Simulation summary

compound; symmetry; theory; result
C6H11N7O4; P-1, #2; r2SCAN+rVV10; "elastic constant C24 -3.4 GPa; elastic constant C25 1.2 GPa; elastic constant C26 -7.6 GPa; elastic constant C34 4.8 GPa; elastic constant C35 7.1 GPa; elastic constant C36 -7.1 GPa"
MgCo2(PO4)2F2; P-1; r2SCAN+U; "elastic constant C24 11.5 GPa; elastic constant C25 -13.2 GPa; elastic constant C26 -15.8 GPa; elastic constant C34 8.5 GPa; elastic constant C35 -1.1 GPa; elastic constant C36 -4.9 GPa"
Nd2Si2O7; P21/c; r2SCAN; "elastic constant C44 52.8 GPa; elastic constant C55 41.5 GPa; elastic constant C66 31.0 GPa; elastic constant C15 10.5 GPa; elastic constant C25 15.9 GPa; elastic constant C35 27.4 GPa"
Ba6Y2Fe4O15; P2/c; r2SCAN+U; elastic constant C46 2.1 GPa
Mo3V4Nb2; C2/m, #12; r2SCAN; "elastic constant C11 259 GPa; elastic constant C12 184 GPa; elastic constant C13 147 GPa; elastic constant C22 254 GPa; elastic constant C23 146 GPa; elastic constant C33 297 GPa"
L21 InZrCu2; -; r2SCAN; "elastic constant C11 176 GPa; elastic constant C12 107 GPa; elastic constant C44 78.2 GPa"
SnCsS3; P-1, #2; r2SCAN+rVV10; "elastic constant C24 5.0 GPa; elastic constant C25 -1.3 GPa; elastic constant C26 -1.3 GPa; elastic constant C34 -4.2 GPa; elastic constant C35 4.0 GPa; elastic constant C36 0.6 GPa"
HfZr2B6; P6/mmm; r2SCAN; "elastic constant C11 592 GPa; elastic constant C12 58.0 GPa; elastic constant C13 122 GPa; elastic constant C33 448 GPa; elastic constant C44 261 GPa"
TlN2O6; P1, #1; r2SCAN; "elastic constant C44 9.6 GPa; elastic constant C55 5.0 GPa; elastic constant C66 5.1 GPa; elastic constant C14 -2.6 GPa; elastic constant C15 -0.6 GPa; elastic constant C16 1.8 GPa"
Y6P2SeS3; C2/m, #12; r2SCAN; elastic constant C46 -11.9 GPa
(C6H6O2)(C10H2N4); P-1, #2; r2SCAN+rVV10; "elastic constant C44 2.6 GPa; elastic constant C55 4.6 GPa; elastic constant C66 12.0 GPa; elastic constant C14 3.0 GPa; elastic constant C15 0.7 GPa; elastic constant C16 10.6 GPa"
Y3CuSi3; C2/m; r2SCAN; "elastic constant C44 85.7 GPa; elastic constant C55 58.6 GPa; elastic constant C66 71.6 GPa; elastic constant C15 -3.8 GPa; elastic constant C25 6.3 GPa; elastic constant C35 4.3 GPa"
Sc6CuAl5; Cmmm; r2SCAN; "elastic constant C11 176 GPa; elastic constant C12 -0.4 GPa; elastic constant C13 75.8 GPa; elastic constant C22 178 GPa; elastic constant C23 72.4 GPa; elastic constant C33 104 GPa"
AlPtTb; Pnma, #62; r2SCAN; "elastic constant C44 66.7 GPa; elastic constant C55 21.1 GPa; elastic constant C66 37.1 GPa"
ZnPd7; Fm-3m, #225; r2SCAN; "elastic constant C11 215 GPa; elastic constant C12 160 GPa; elastic constant C44 76.5 GPa"
ZnCu5; C2/m, #12; r2SCAN; elastic constant C46 0.3 GPa